First-principles data

La2Y3 (space group R-3m), (11-20) surface, 5.4 Å film by PBEsol -> work function 2.88 eV
Ga5AlN2P4 (space group P3m1), -1.6% biaxial strain in the (11-20) plane by r2SCAN -> lattice constant a 3.616 Å, lattice constant c 17.63 Å, density 4.329 g/cm³, mean distance to the nearest neighbour 2.143 Å, shortest distance from P to its first shell of neighbours 2.268 Å, longest distance from P to its first shell of neighbours 2.330 Å
CdBr2 (0001) [4H polytype]/La2O2S (0001) junction, lattice match 2 by r2SCAN+rVV10 -> work of separation 0.250 J/m², shortest distance across 3.13 Å, interface dipole 0.0160 eV
Ni3Cu (space group I4/mmm) by r2SCAN -> density 9.31 g/cm³, energy above competing phases 41 meV/atom, cohesive energy 4.41 eV/atom, states at Fermi level 0.83 per eV per atom
GdAuTe2 (space group P-421m), (001) facet by r2SCAN -> surface ionization energy 5.03 eV
TiAl2Ge (space group I4/mmm) by r2SCAN -> elastic constant (C11) 217 GPa, elastic constant (C12) 105 GPa, elastic constant (C13) 49.9 GPa, elastic constant (C33) 226 GPa, elastic constant (C44) 73.0 GPa, elastic constant (C66) 124 GPa
Cu2TiSe3 (space group C2/m), Nb_Ti, in the growth that favours it most by r2SCAN with HSE06 band edges (remark: further charges may be stable) -> formation energy with Fermi level at valence band top (charge +1) 0.38 eV, formation energy with Fermi level at valence band top (charge 0) 0.90 eV
ordered W0.5Mo0.5SSe (space group P-6m2) by GFN1-xTB (tight binding) (remark: doubtful: it relaxed to a cell whose proportions differ from the given one's by over 8%) -> lowest optical phonon at the zone centre (negative if imaginary) 20.17 cm⁻¹
MgTaN2 (space group I41/amd), (001) facet by r2SCAN -> work function 2.63 eV
Na(NH3)I (space group P21/m) by r2SCAN+rVV10 -> mean Bader basin volume (Na) 10.3 Å³, mean Bader basin volume (N) 19.7 Å³, mean Bader basin volume (H) 4.6 Å³, mean Bader basin volume (I) 57.3 Å³
PtSnS (space group Pca21) by r2SCAN (remark: signs depend on the cell's orientation) -> piezoelectric strain coefficient (d15) -2.9 pC/N, piezoelectric strain coefficient (d24) -1.1 pC/N, piezoelectric strain coefficient (d31) -1.6 pC/N, piezoelectric strain coefficient (d32) 0.3 pC/N, piezoelectric strain coefficient (d33) 0.7 pC/N
ordered Si0.5Ge0.5 (space group Pmma) by LDA -> energy relative to the zinc blende structure -1.48 meV/atom
Li2MgBr4 (space group Cmmm), (201) facet, Li2MgBr4 termination above Li2MgBr4, from the bulk band edges by HSE06 -> surface electron affinity 1.79 eV
SrSnHgO2Br2 (space group Cm) by MACE-MPA-0 (machine-learned potential) -> lowest optical phonon at the zone centre (negative if imaginary) 48.82 cm⁻¹
Sr2Ni4Ga3Si (space group P-4m2) by r2SCAN -> electrons per atom (filled shells, Ni 3d) 8.9, band centre from the Fermi level (filled shells, Ni 3d) -1.83 eV, electrons per atom (filled shells, Ga 4s) 1.4, band centre from the Fermi level (filled shells, Ga 4s) -6.52 eV, electrons per atom (filled shells, Ga 4p) 2.5, band centre from the Fermi level (filled shells, Ga 4p) -2.61 eV
Ca2Zr7O16 (space group P-1) by HSE06 -> theoretical least direct gap 5.56 eV, theoretical band gap with spin-orbit coupling 5.47 eV
Sr2P2Se6 (space group P21/c), at 600 K by r2SCAN+rVV10 -> cubic forces at classical thermal displacements percent of harmonic 25, four phonon percent of heat carrying phonons scattering 12, tunnelling percent of conductivity 25
LaVON (space group P4/nmm) by r2SCAN -> mean Bader charge (La) 1.92 e, mean Bader charge (V) 1.18 e, mean Bader charge (O) -1.35 e, mean Bader charge (N) -1.75 e
ScNbSi2O8 (space group I-4m2) by r2SCAN -> shear modulus 112 GPa, Young's modulus 288 GPa, Poisson ratio 0.29, density 4.29 g/cm³, hydrostatic bulk modulus 228 GPa, universal anisotropy index 0.74
CdNbPt2 (space group P4/mmm) by PET-OMAD-S (machine-learned potential) -> volume 16.4 Å³/atom
Zn2GeSe4 (space group I-4) by r2SCAN+rVV10 -> shear modulus 28 GPa, Young's modulus 70 GPa
Tl2ZrF6 (space group P-3m1), at 5 GPa by PBEsol -> volume 15.2 Å³/atom
beta-Ga2O3, nearest-neighbor H_i–Be_Ga pair by r2SCAN -> transition level above valence band (+1/0) -0.10 eV
Ca6Mg2Rh (space group Fm-3m) by r2SCAN -> electrons per atom (filled shells, Rh 4d) 9.2, band centre from the Fermi level (filled shells, Rh 4d) -2.25 eV
Ir2Si3 (space group P63/mmc), (0001) facet by r2SCAN -> work function 4.67 eV
V5Fe6Ga (space group Immm) by r2SCAN -> field gradient Vzz (Ga) 0.92 ×10²¹ V/m², field gradient's asymmetry (Ga) 0.95, quadrupole coupling size (Ga) 3.79 MHz, highest NQR line (Ga) 2.16 MHz
Si by HSE06+D3 -> bulk modulus 102 GPa; vs experiment: bulk modulus = 98.8 GPa (300 K)
La2Ir4PdAs3 (space group P-4m2) by r2SCAN -> elastic constant (C11) 228 GPa, elastic constant (C12) 123 GPa, elastic constant (C13) 142 GPa, elastic constant (C33) 254 GPa, elastic constant (C44) 62.9 GPa, elastic constant (C66) 63.0 GPa
NiSi2 (111)/NdNbO4 (22-1) junction by r2SCAN+rVV10 (remark: this method failed a lab check: work of separation) -> work of separation 1.22 J/m²
ordered Sr0.5Ca0.5O (space group P4/mmm), mobile electrons by r2SCAN + SOC -> highest power factor over relaxation time (300 K) 11 ×10¹⁰ W/(m K² s), highest power factor over relaxation time (600 K) 31 ×10¹⁰ W/(m K² s), highest power factor over relaxation time (900 K) 56 ×10¹⁰ W/(m K² s)
C7H13NO2 (space group P-1) by r2SCAN+rVV10 -> electrons per atom (filled shells, C 2p) 2.8, band centre from the valence band top (filled shells, C 2p) -4.41 eV, electrons per atom (filled shells, H 1s) 0.7, band centre from the valence band top (filled shells, H 1s) -4.97 eV, electrons per atom (filled shells, O 2p) 4.7, band centre from the valence band top (filled shells, O 2p) -2.38 eV
ordered VSi0.75Ge0.25 (space group R3) by HSE06 -> lowest optical phonon at the zone centre (negative if imaginary) 139.8 cm⁻¹